First-principles data

* Rb2CeNp2S6 (C2/m, no. 12): r2SCAN+rVV10 number of electrons in occupied 4p states per Rb atom 6.0, band center ε_4p − E_VBM of occupied Rb states -11.33 eV, number of electrons in occupied 5d states per Ce atom 2.0, number of electrons in occupied 4f states per Ce atom 1.1, band center ε_4f − E_VBM of occupied Ce states -0.89 eV, number of electrons in occupied 6d states per Np atom 2.0
* RhIrZnSi (F-43m, no. 216): r2SCAN meta-GGA number of electrons in occupied 3p states per Si atom 2.9, barycentre of the filled part of the Si 3p band referenced to the Fermi energy -5.86 eV
* CsZnBr3 (C2/m, no. 12): r2SCAN+rVV10 number of electrons in occupied 5p states per Cs atom 6.0, band center ε_5p − E_VBM of occupied Cs states -6.59 eV, number of electrons in occupied 3d states per Zn atom 10, band center ε_3d − E_VBM of occupied Zn states -5.45 eV, number of electrons in occupied 4p states per Br atom 5.7, band center ε_4p − E_VBM of occupied Br states -1.24 eV
* Ag5Cu3F12 (P-62m, no. 189): r2SCAN+U number of electrons in occupied 4d states per Ag atom 9.8, barycentre of the filled part of the Ag 4d band referenced to the Fermi energy -1.14 eV, number of electrons in occupied 3d states per Cu atom 9.1, barycentre of the filled part of the Cu 3d band referenced to the Fermi energy -3.61 eV, number of electrons in occupied 2p states per F atom 5.7, barycentre of the filled part of the F 2p band referenced to the Fermi energy -3.90 eV
* BaPtCuAl (R3m, no. 160): r2SCAN meta-GGA number of electrons in occupied 3p states per Al atom 2.6, barycentre of the filled part of the Al 3p band referenced to the Fermi energy -2.98 eV
* HgBiSb (P2_1/m, no. 11): r2SCAN+rVV10 number of electrons in occupied 5s states per Sb atom 1.8, barycentre of the filled part of the Sb 5s band referenced to the Fermi energy -9.42 eV, number of electrons in occupied 5p states per Sb atom 3.3, barycentre of the filled part of the Sb 5p band referenced to the Fermi energy -3.33 eV
* Pd9ZnIn2 (P4/mmm, no. 123): r2SCAN meta-GGA number of electrons in occupied 5p states per In atom 1.9, barycentre of the filled part of the In 5p band referenced to the Fermi energy -3.62 eV
* HgVTeO6 (C2/c): r2SCAN meta-GGA number of electrons in occupied 5d states per Hg atom 9.8, band center ε_5d − E_VBM of occupied Hg states -6.00 eV, number of electrons in occupied 3d states per V atom 2.9, band center ε_3d − E_VBM of occupied V states -3.45 eV, number of electrons in occupied 5s states per Te atom 0.7, band center ε_5s − E_VBM of occupied Te states -10.69 eV
* PdPt2Bi2 (R-3m): r2SCAN meta-GGA number of electrons in occupied 6p states per Bi atom 3.1, barycentre of the filled part of the Bi 6p band referenced to the Fermi energy -3.66 eV
* Nb6SbTe (Pm-3, no. 200): r2SCAN meta-GGA number of electrons in occupied 4d states per Nb atom 4.4, barycentre of the filled part of the Nb 4d band referenced to the Fermi energy -2.20 eV, number of electrons in occupied 5s states per Sb atom 1.3, barycentre of the filled part of the Sb 5s band referenced to the Fermi energy -10.98 eV, number of electrons in occupied 5p states per Sb atom 3.3, barycentre of the filled part of the Sb 5p band referenced to the Fermi energy -4.51 eV
* Rh2PdSn (I4/mmm, no. 139): r2SCAN meta-GGA number of electrons in occupied 4d states per Rh atom 8.4, barycentre of the filled part of the Rh 4d band referenced to the Fermi energy -2.27 eV, number of electrons in occupied 4d states per Pd atom 9.2, barycentre of the filled part of the Pd 4d band referenced to the Fermi energy -3.03 eV, number of electrons in occupied 5s states per Sn atom 1.3, barycentre of the filled part of the Sn 5s band referenced to the Fermi energy -8.24 eV
* Sc4Ir2CuZn (R-3m, no. 166): r2SCAN meta-GGA number of electrons in occupied 3d states per Sc atom 1.9, barycentre of the filled part of the Sc 3d band referenced to the Fermi energy -2.39 eV, number of electrons in occupied 5d states per Ir atom 8.1, barycentre of the filled part of the Ir 5d band referenced to the Fermi energy -2.93 eV, number of electrons in occupied 3d states per Cu atom 9.7, barycentre of the filled part of the Cu 3d band referenced to the Fermi energy -3.32 eV